Simulation summary

Crystal  Space group  Theory  Remark  Result
NiIr  R3̄m, #166  r2SCAN  the magnetic order is undecided  magnetic moment per formula unit 1.3 μB
La₂GeS  I4₁/amd, #141  r²SCAN+rVV10  -  net moment m per formula unit 0.00 μB